Computed values

dysprosium(III) oxide [Ia-3]
functional: HSEsol
volume of the conventional unit cell: 1162 Å³
number of formula units Z: 16